{"compound": "Ca3Mg4", "space_group": "P63/m", "method": "PET-OMat-S (machine-learned potential)", "cell volume (14 atoms) [Å³]": 424.6, "volume per atom [Å³]": 30.33}